First-principles data

tetragonal MnEu2Si2O7 [P-42_1m], 151Eu Mössbauer spectrum / r2SCAN meta-GGA / Eu isomer shift δ (vs. EuF3) -14.3 mm/s / europium nuclear quadrupole coupling e²Qq -16.15 mm/s / Vzz at the Eu nucleus -12.9 ×10²¹ V/m² / europium electric field gradient (EFG) asymmetry parameter 0.34